MnBO3 (space group C2/c), gap: G0W0, wavelength: 365, period: 100, width: 30, height: 150 | r2SCAN+U with the gap of VASP's G0W0@r2SCAN, with independent particles | 365 nm refractive index (RI) of the film 1.86 | extinction coefficient k of the film at 365 nm 0.66